Calculated properties

SnTaVS6 (Cm), sheet, 2 layers by rev-vdW-DF2 => cleavage energy 0.38 J/m^2
RaLa2ZnO5 (I4/mcm) by r2SCAN => r2SCAN band gap without spin-orbit coupling 3.60 eV
Cs2Sc15In15Te32 (R-3m) by r2SCAN+rVV10 => average volume per atom 30.9 Å^3/atom
Ca4Mg4O(PO4)4F3 (C2) by r2SCAN => magnetic ordering (Curie) temperature 0.44 K, T_MFA 0.88 K, Weiss constant θ 0.88 K, magnon energy bandwidth 0.91 meV, spin-wave stiffness 2.1 meV Å², micromagnetic exchange stiffness 0.00 pJ/m
Au7Cu (Fmmm) by PBEsol => average volume per atom 16.4 Å^3/atom
ScNb3Zr2 (P-62m) by PBEsol => wavenumber of the lowest-lying optical phonon at the Brillouin zone centre (negative if imaginary) -54.10 1/cm
B (Pnnm), V_B, site 4g at 0.33 0.98 0, in the growth that favours it most by r2SCAN with HSE06 band edges => ΔHf (EF = E_VBM + Eg/2) 1.42 eV
Ba2Sr6Au (Fm-3m), (111) surface plane, 21.1 Å film by r2SCAN (remark: doubtful) => density of electronic states g(E) within roughly 0.2 eV on either side of the Fermi level 1.262 states/eV per atom
KCu2TaSe4 (Ama2) by r2SCAN+rVV10 => electron m* (∥ a) 0.77 mₑ, effective mass of electrons along the crystallographic c axis 2.0 mₑ, effective electron mass in the b direction 14 mₑ
La2Pd6Sb (C2/m) by r2SCAN => mean La Bader volume 21.1 Å3, mean Pd Bader volume 19.5 Å3, mean Sb Bader volume 21.4 Å3
Sc3Y2GaN6 (P-6m2) by HSE06 => calculated bandgap 2.25 eV
Ba6Ga2O (P2_1/c) by r2SCAN => local magnetic moment on Ga 0.05 μ_B
In2O3 (Pbca) by r2SCAN => static εr 12.8
LaYO3 (P-6m2) by LDA => calculated bandgap 1.66 eV
Ni3Ag6In2 (C2/m) by r2SCAN+rVV10 => E_form 0.11 eV atom⁻¹
C3H8CuN2O4 (P21/c) by r2SCAN+rVV10 => convex hull distance ΔE_hull 406 meV per atom, cohesive energy (E_coh) 4.07 eV atom⁻¹, volumetric mass density 2.18 g cm⁻³
C11H9BrN2O2 (P-1) by r2SCAN+rVV10 => density of states effective mass for electrons 5.6 mₑ, effective DOS Nc (T = 300 K) 3.3e+20 cm^-3, E_CB2 − E_CB1 0.11 eV, hole eff. mass 5.8 mₑ, mdh* 6.2 mₑ, Nv at 300 K 3.9e+20 cm^-3
YInSn2 (P4/mmm), (212) surface plane by PBEsol => γ_surf 0.70 J/m^2
ZnCdC2N4 (P-3m1), 3 + 3 superlattice by rVV10 => effective mass of electrons 0.67 mₑ
Cs2GeP2 (Ibam), -3.6% biaxial strain in the (100) plane by HSE06 => wavenumber of the lowest-lying optical phonon at the Brillouin zone centre (negative if imaginary) 37.82 1/cm
Tl2PaSn2S6 (C2/m) by r2SCAN+rVV10 => Tl-site Vzz -8.52 ×10²¹ V/m², ηQ(Tl) 0.12, Sn-site Vzz 1.08 ×10²¹ V/m², ηQ(Sn) 0.23
VPd (P4/mmm) by r2SCAN => modulus of rigidity 72.7 GPa, elastic modulus (E) 187 GPa, Poisson's coefficient ν 0.29, volumetric mass density 9.02 g cm⁻³, modulus of hydrostatic compression 145 GPa, elastic anisotropy index Aᵁ 2.4
Ba2Mg3H10 (C2/m) by HSE06 => calculated bandgap 4.03 eV
Ag6SiO4(SeO4) (I4_1/amd) by r2SCAN => L* 51, a* -4, b* coordinate in CIELAB colour space 1, CIE 1976 a,b chroma 4